Computed values

* Cr4OF11 [P1, No. 1]: DFT-HSE06 largest unsigned sphere-projected magnetic moment among chromium sites 2.43 μ_B, largest unsigned sphere-projected magnetic moment among oxygen sites 0.50 μ_B
* Sc2SnTe4 [C2/m, No. 12]: HSE06+SOC intrinsic σ/τ at 300 K 0.0085 ×10¹⁸ per Ω m s, intrinsic σ/τ at 600 K 0.33 ×10¹⁸ per Ω m s, intrinsic σ/τ at 900 K 1.5 ×10¹⁸ per Ω m s
* FeCoPt4Ni4 [P4mm], (110) surface, 3.8 Å film: DFT-r2SCAN (remark: doubtful) spin polarization around the Fermi energy -51.93 %
* Cr2(SO4)3 [R-3]: vdW-DF3-opt2 formation enthalpy -1.59 eV/atom; vs observed: formation enthalpy = -1.7983 eV/atom (298 K)
* BiCuO2 [P2_1/m, No. 11]: HSE06+SOC intrinsic conductivity normalised by the scattering time τ along the axis of highest σ at 900 K 0.00025 ×10¹⁸ per Ω m s, second-largest eigenvalue of the σ/τ tensor at zero doping and 900 K 0.00021 ×10¹⁸ per Ω m s, undoped conductivity-to-relaxation-time ratio in the third most conductive principal direction at 900 K 0.00013 ×10¹⁸ per Ω m s
* Mg2Y2Ag3Au [I4mm, No. 107]: r2SCAN+SOC DOS within ~0.4 eV of EF 0.513 states/eV per atom, enthalpy of mixing ΔH_mix from the P4/mmm end members MgYAu2 and MgYAg2 -8.952 meV atom⁻¹
* FeP4O11 [P-1, No. 2]: r2SCAN+U number of electrons in occupied 3d states per Fe atom 6.1, iron 3d band centre (filled states only, valence band top at zero) -3.21 eV, number of electrons in occupied 3p states per P atom 0.9, phosphorus 3p band centre (filled states only, valence band top at zero) -7.70 eV, number of electrons in occupied 2p states per O atom 4.7, oxygen 2p band centre (filled states only, valence band top at zero) -5.53 eV
* La4SnS3 [I4/mmm, No. 139]: r2SCAN+rVV10 (ρλ)_max (worst transport axis) 27.0 ×10⁻¹⁶ Ω m²
* RhPTe [P2_13, No. 198], temperature: 300 K: DFT-r2SCAN phonon frequency at which cumulative κ_lat reaches 50% of the total 68 cm^-1, phonon frequency at which cumulative κ_lat reaches 90% of the total 125 cm^-1
* ordered Y3AsTe1.5Se0.5 [C2/m, No. 12]: r2SCAN+rVV10 elastic modulus c44 77.8 GPa, elastic modulus c55 39.2 GPa, elastic modulus c66 32.4 GPa, elastic modulus c15 20.2 GPa, elastic modulus c25 -11.9 GPa, elastic modulus c35 -9.6 GPa
* BaPdSi [P2_13, No. 198], neutral vacant palladium site, Pd-rich: DFT-r2SCAN energy of formation with atoms fixed at their unrelaxed positions 2.76 eV, change in total magnetization 0.0 μ_B
* Sc5Rh6Sn [Immm]: DFT-r2SCAN ε′(633 nm) -3.0, imaginary permittivity ε″ at 633 nm 13
* Rh(001) coating on B2O3(01−11) (trigonal boria type): r2SCAN+rVV10 (remark: this method failed a lab check: a work of adhesion's change between two substrates) W_sep 0.61 J/m^2, work of adhesion (lesser of the work of separation and twice the metal surface energy) 0.61 J/m^2, Young contact angle θY 143 deg
* BeSi2B2 [I-42d, No. 122]: DFT-r2SCAN average volume per atom 10.6 Å³ per atom
* ferroelectric orthorhombic HfO2(110) covered by YPt3(110): r2SCAN+rVV10 (remark: this method failed a lab check: work of separation) W_sep 1.99 J/m^2
* AgIn3P2Te2 [P-4m2, No. 115]: HSE06+SOC intrinsic thermopower at 300 K -638 μV/K, intrinsic thermopower at 600 K -378 μV/K, intrinsic thermopower at 900 K -250 μV/K
* MgBe2Te3 [Cc, No. 9]: r2SCAN+rVV10 K/μ 1.90, longitudinal speed of sound 4.38 km s⁻¹, shear sound velocity 2.44 km s⁻¹, mean sound velocity vm 2.72 km s⁻¹, θD 274 K, minimum lattice thermal conductivity 0.59 W m⁻¹ K⁻¹
* WN(0001) covered by CaF2(111): r2SCAN+rVV10 (remark: an idealized interface; this method failed its lab check) inverse interface capacitance 1/Ci (ions frozen) 0.3 m²/F, frozen-ion interfacial contribution to the equivalent oxide thickness 0.1 Å
* ordered In0.75Al0.25Sb0.25As0.75 [R3m, No. 160]: PET-OMat-S (machine-learned potential) lowest zone-center optical phonon frequency (negative if imaginary) 34.95 cm^-1
* La5Sn2NTe [P4/mmm, No. 123]: r2SCAN+rVV10 number of electrons in occupied 5p states per Sn atom 3.0, band center ε_5p − EF of occupied Sn states -1.60 eV, number of electrons in occupied 2p states per N atom 3.8, band center ε_2p − EF of occupied N states -3.15 eV, number of electrons in occupied 5s states per Te atom 1.6, band center ε_5s − EF of occupied Te states -11.94 eV
* Fe6Ge2Si [P-62m, No. 189], (0001) surface plane, terminated by Fe3Ge2 over Fe3Si: DFT-r2SCAN work function 4.44 eV
* CdBeTe2 [Cm, No. 8], electrons: HSE06+SOC 300 K Seebeck coefficient when doped to 1e+18 carriers per cubic centimeter -375 μV/K, 300 K Seebeck coefficient when doped to 1e+19 carriers per cubic centimeter -237 μV/K, 300 K Seebeck coefficient when doped to 1e+20 carriers per cubic centimeter -142 μV/K, 300 K Seebeck coefficient when doped to 1e+21 carriers per cubic centimeter -51 μV/K
* SrAg2SiSe2S2 [C2], electrons: HSE06+SOC 300 K Seebeck coefficient when doped to 1e+18 carriers per cubic centimeter -318 μV/K, 300 K Seebeck coefficient when doped to 1e+19 carriers per cubic centimeter -140 μV/K, 300 K Seebeck coefficient when doped to 1e+20 carriers per cubic centimeter -38 μV/K
* Li4CaB10O16(OH)4 [Pnc2], H vacancy, site 4c at 0.32 0.12 0.36, in the growth that favours it most: r2SCAN with HSE06 band edges (remark: further charges may be stable) ΔHf (EF = E_VBM + Eg/2) 0.40 eV